Task: estimate the MACE-MPA-0 (machine-learned potential) result for GaCr2 [I4/mcm].
Answer: unit cell volume (12 atoms) 160.6 Å³